Formula, Space group, Theory, Result
cubic RhAl2 intermetallic, "Fm-3m, cubic", MACE-MPA-0 (machine-learned potential), unit cell volume (12 atoms) 202.1 Å³; volume per atom 16.84 Å³
cubic dysprosium protactinium oxide DyPaO4, "Fd-3m, cubic", DFT-r2SCAN, volume of the conventional unit cell 1243 Å³; number of formula units Z 16; volume per atom 12.95 Å³
LaLiIn5, P4/mmm, SevenNet-0 (machine-learned potential), cell volume V (Z = 1) 179.2 Å³; volume per atom 25.60 Å³
cubic aluminium, "Fd-3m, cubic", DFT-r2SCAN, unit cell volume (8 atoms) 219.0 Å³; volume per atom 27.38 Å³
orthorhombic rubidium potassium palladium bromide RbKPdBr4, "Pmmm, orthorhombic", DFT-r2SCAN, unit cell volume 251.1 Å³; number of formula units Z 1; volume per atom 35.87 Å³
monoclinic CrSiP2N6, "Cm, monoclinic", DFT-r2SCAN, unit cell volume 177.2 Å³; number of atoms in the cell 20
VMn3Te8, R-3m, r²SCAN+rVV10, "volume of the conventional unit cell (hexagonal axes, 36 atoms) 967.5 Å³; volume per atom 26.87 Å³"
cubic lithium copper silicide LiCu2Si, "Fm-3m, cubic", DFT-r2SCAN, unit-cell volume 185.3 Å³; number of atoms in the cell 16; volume per atom 11.58 Å³